First-principles data

PtPd3Ge2 [C2/c] by r²SCAN → ΔEf -0.48 eV/atom
NiMgSi [P4/nmm], neutral Si(Mg) center, 48 atoms/cell by LDA → density of states N(E) averaged over approximately EF ± 0.4 eV 0.484 states/eV per atom
CuGaTe2 [R3m], (10-11) surface, ending in half a plane of Te over Cu by r2SCAN+rVV10 → E_vac − EF 5.23 eV
cubic Pt (100)/trigonal La2O2Se (01-11) junction by r2SCAN+rVV10 (remark: this method failed a lab check: work of separation) → ideal work of separation (W_sep) 1.79 J/m²
tetragonal Ba2PbO4 (001)/rhombohedral KNdTe2 (10-14) stack by r2SCAN+rVV10 with HSE06 band edges (remark: 4f levels left out) → valence-band edge of Ba2PbO4 above that of KNdTe2 -2.77 eV, conduction-band edge of Ba2PbO4 above that of KNdTe2 -1.95 eV
P63/mmc Ta4AlC3(0001) on F-43m CuI(111)A by r2SCAN+rVV10 (remark: this method failed a lab check: work of separation) → ideal work of separation (W_sep) 1.79 J/m²
SrPdH4 [Immm] by HSEsol (remark: without LO-TO splitting) → highest-frequency Γ mode without LO–TO splitting 1989 cm-1
W3MoTe2Se6 [P-6m2] by r2SCAN+rVV10 → ΔEf -0.51 eV/atom
Sn2HgMgP4 [I-4], V(Hg) center by r2SCAN+rVV10 with HSE06 band edges (remark: further charges may be stable) → (2+/1+) defect level above the top of the valence band 0.41 eV, (2+/1+) defect level below the bottom of the conduction band 0.93 eV, (1+/2−) defect level above the top of the valence band 0.59 eV, (1+/2−) defect level below the bottom of the conduction band 0.76 eV
TiPt7 [I4/mmm] by r²SCAN → bulk modulus B 260 GPa
zinc-blende InAs [F-43m], Pt(In) center, 1 out of 16 by BLYP (remark: doubtful: the moment doesn't fit the electron count, so bands are partly filled on this k-mesh) → total magnetization of the cell 1.353 Bohr magnetons, maximum site-projected spin moment 0.350 Bohr magnetons
Zn8Pt3Ba3 [Immm] by r²SCAN → plasma frequency ωp 3.54 eV, Fermi-surface rms average of vF 4.65 ×10⁵ m/s, ρ·λ 20.0 ×10⁻¹⁶ Ω m², lowest free-carrier plasma energy 2.63 eV, plasma frequency along the direction where it is highest 4.29 eV, figure of merit ρλ along the optimal transport axis 15.4 ×10⁻¹⁶ Ω m²
a-Ge48S25Se16In11 by r²SCAN (remark: a learned potential made the glass) → static dielectric constant ε0 22.641
ZrTi4HfN6 [P4/mmm] by PBEsol → wavenumber of the lowest-lying optical phonon at the Brillouin zone centre (negative if imaginary) 91.74 cm-1, phonon contribution to the basal-plane electrical resistivity at 300 K 19.79 μΩ-cm, c-axis ρe-ph at 300 K 46.92 μΩ-cm, electron-phonon coupling parameter 0.749, mean free path of electrons at 300 K 3.560 nm
C12H16N2O4S2 [P21] by r2SCAN+rVV10 → volume per atom 9.6 Å3/atom
Bi6PtPd [C2/m] by r2SCAN+rVV10 → ΔEf -0.14 eV/atom
Ru (0001)/ilmenite-structured ZnTiO3 (10−14) interface by r2SCAN+rVV10 with HSE06 band edges → n-SBH 1.59 eV
Sr3PoSe2 [P-3m1] by r2SCAN+rVV10 → mean Sr Bader volume 20.1 Å^3, mean Po Bader volume 53.1 Å^3, mean Se Bader volume 42.9 Å^3
MoTi2 [I4/mmm] by HSE06 → ΔEf -0.01 eV/atom
Ga3AlS4Se2 [Cm] by r²SCAN → volume per atom 24.8 Å3/atom
CoPO4·H2O [C2/c] by r2SCAN+U → volume per atom 9.6 Å3/atom
IrRhNi2 [Pmm2], 193Ir Mössbauer effect by r²SCAN → iridium isomer shift referenced to metallic iridium 0.84 mm/s
C16H10F10KNO [P-1] by r2SCAN+rVV10 → effective mass of electrons 0.91 m₀
MnBi3Ba4O12 [Im-3m] by r²SCAN → first-neighbor distance r(Mn–O) 2.01 angstrom, first-neighbor distance r(Bi–O) 2.12 angstrom, first-neighbor distance r(Ba–O) 3.00 angstrom